Computed values

Calculations on Al on Mg's site in La2MgZnTe5 in Cmc21 (in the growth that favours it most) with r2SCAN+rVV10 with HSE06 band edges (remark: further charges may be stable) yield an E_f(q = +1, EF = E_VBM) of -0.26 eV and an E_f(q = 0, EF = E_VBM) of 1.02 eV.
With r2SCAN with HSE06 band edges, we obtain for Mg-site Al (Al(Mg)) in LiNbO3-type magnesium metastannate (growth conditions giving the lowest defect formation energy) an E_f(q = +1, EF = E_VBM) of -2.87 eV and an E_f(q = 0, EF = E_VBM) of 1.24 eV.
With r2SCAN with HSE06 band edges, we obtain for interstitial Zr in Hf7ZrO16 in P1 (in the growth that favours it most) (remark: further charges may be stable) an E_f(q = +3, EF = E_VBM) of -5.60 eV, an E_f(q = +2, EF = E_VBM) of -1.84 eV, an E_f(q = +1, EF = E_VBM) of 1.86 eV and an E_f(q = 0, EF = E_VBM) of 5.98 eV.
With r2SCAN with HSE06 band edges, we obtain for an O-site vacancy (V(O)) in orthorhombic-I hafnium oxide (Wyckoff position 8c at (0.0, 0.02, 0.74), growth conditions giving the defect its lowest formation energy) (remark: further charges may be stable) an E_f(q = +2, EF = E_VBM) of -6.74 eV, an E_f(q = +1, EF = E_VBM) of -2.96 eV, an E_f(q = 0, EF = E_VBM) of 0.94 eV, an E_f(q = -1, EF = E_VBM) of 6.33 eV and an E_f(q = -2, EF = E_VBM) of 11.99 eV.
With r2SCAN with HSE06 band edges, we obtain for Co on Ba's site in rhombohedral BaTiO3 in R3m (in the growth that favours it most) an E_f(q = -1, EF = E_VBM) of 4.90 eV.
With r2SCAN with HSE06 band edges, we obtain for O-site F (F(O)) in orthorhombic tellurium dioxide in Fdd2 (growth conditions giving the lowest defect formation energy) (remark: further charges may be stable) an E_f(q = +1, EF = E_VBM) of -1.64 eV, an E_f(q = 0, EF = E_VBM) of 1.25 eV and an E_f(q = -1, EF = E_VBM) of 3.98 eV.
Calculations on Zr on Y's site in Ba2YTaO6 in I4/m (in the growth that favours it most) with r2SCAN with HSE06 band edges (remark: further charges may be stable) yield an E_f(q = +1, EF = E_VBM) of -4.30 eV and an E_f(q = 0, EF = E_VBM) of 0.76 eV.
With r2SCAN+rVV10 with HSE06 band edges, we obtain for As-site P (P(As)) in tetragonal BaGe2As2 in P42mc (growth conditions giving the lowest defect formation energy) an E_f(q = 0, EF = E_VBM) of 0.06 eV.
With r2SCAN with HSE06 band edges, we obtain for Lu-site Ce (Ce(Lu)) in orthorhombic BaLu2O4 in Pnma (Wyckoff position 4c at (0.07, 0.25, 0.39), growth conditions giving the defect its lowest formation energy) (remark: further charges may be stable) an E_f(q = +1, EF = E_VBM) of -3.01 eV, an E_f(q = 0, EF = E_VBM) of 0.14 eV and an E_f(q = -1, EF = E_VBM) of 5.54 eV.
With r2SCAN with HSE06 band edges, we obtain for Mo vacancy in MoTeO6 in R-3 (in equilibrium with the phases into which the crystal would decompose) an E_f(q = +4, EF = E_VBM) of -0.40 eV, an E_f(q = +3, EF = E_VBM) of 1.58 eV, an E_f(q = +1, EF = E_VBM) of 5.15 eV and an E_f(q = -4, EF = E_VBM) of 16.74 eV.
Calculations on N on O's site in CaTe3O8 in C2/c (site 8f at 0.1 0.09 0.41, in the growth that favours it most) with r2SCAN with HSE06 band edges yield an E_f(q = +2, EF = E_VBM) of 2.51 eV, an E_f(q = 0, EF = E_VBM) of 4.22 eV and an E_f(q = -1, EF = E_VBM) of 5.53 eV.
Calculations on a Bi-site vacancy (V(Bi)) in orthorhombic Bi4Se3S3 in Pmc21 (2a site, fractional coordinates 0, 0.09, 0, growth limit where the defect forms most readily) with r2SCAN+rVV10 with HSE06 band edges yield an E_f(q = +3, EF = E_VBM) of -0.45 eV, an E_f(q = +2, EF = E_VBM) of 0.10 eV, an E_f(q = +1, EF = E_VBM) of 0.43 eV, an E_f(q = 0, EF = E_VBM) of 1.82 eV, an E_f(q = -1, EF = E_VBM) of 2.23 eV and an E_f(q = -3, EF = E_VBM) of 3.60 eV.